First-principles data

| Formula | Symmetry | System | Functional | Result |
|---|---|---|---|---|
| In₇AlAs₈ | F4̄3m, #216 | Ni incorporated on the In sublattice, site 4a at 0 0 0 | r²SCAN+rVV10 with HSE06 band edges | zero-phonon line for hole capture in charge state -1 0.38 eV; dFC (hole capture, initial charge state -1) 0.11 eV; avg. phonon energy (h⁺ capture at q = -1) 17 meV; lower bound on the Huang–Rhys factor S for hole capture in charge state -1 6.4; classical activation barrier to radiationless hole capture at a centre of charge -1 0.18 eV; emission peak energy for radiative hole capture in charge state -1 0.28 eV |
| LiTa3O8 | C2/c | W on Ta's site, site 4e at 0 0.67 0.25 | hybrid DFT (HSE06) | zero-phonon line for hole capture in charge state 0 3.60 eV; dFC (hole capture, initial charge state 0) 0.88 eV; avg. phonon energy (h⁺ capture at q = 0) 99 meV; lower bound on the Huang–Rhys factor S for hole capture in charge state 0 8.9; classical activation barrier to radiationless hole capture at a centre of charge 0 2.09 eV; emission peak energy for radiative hole capture in charge state 0 2.72 eV |
| La₃MgAlS₇ | P6₃, #173 | Ca incorporated on the La sublattice | r²SCAN with HSE06 band edges | ZPL of the conduction-band-to-defect transition (initial charge state 0) 2.94 eV; structural relaxation energy after a defect of charge 0 captures an electron 0.60 eV; mean energy of the phonons coupled to electron capture by a center of charge 0 29 meV; HR factor S, lower limit (e⁻ capture, charge state 0) 20.7; classical electron capture barrier for charge state 0 2.27 eV; vertical emission energy for radiative electron capture by the 0 state 2.34 eV |
| wolframite-type ScTaO₄ | - | F incorporated on the O sublattice, site 4g at 0.24 0.12 0.59 | r²SCAN with HSE06 band edges | zero-phonon line for hole capture in charge state 0 4.67 eV; dFC (hole capture, initial charge state 0) 1.00 eV; avg. phonon energy (h⁺ capture at q = 0) 81 meV; lower bound on the Huang–Rhys factor S for hole capture in charge state 0 12.3; classical activation barrier to radiationless hole capture at a centre of charge 0 3.37 eV; emission peak energy for radiative hole capture in charge state 0 3.67 eV |